rhombohedral alite (Ca3SiO5) / r2SCAN meta-GGA / conduction-band effective mass parallel to the ab plane: 0.53 m_e / effective electron mass in the c direction: 0.56 m_e
C12H17NO3 (P-1, no. 2) / r2SCAN+rVV10 / m_e* (3° from [110]): 7.1 m_e
CsOH·2H2O (Pca21, no. 29) / r2SCAN meta-GGA / effective electron mass in the c direction: 0.44 m_e / effective mass of electrons along the crystallographic a axis: 0.45 m_e / effective electron mass in the b direction: 0.45 m_e
CaYV2O6 (Pc, no. 7) / r2SCAN+U / effective electron mass in the b direction: 2.3 m_e / effective mass of electrons along the crystallographic a axis: 2.6 m_e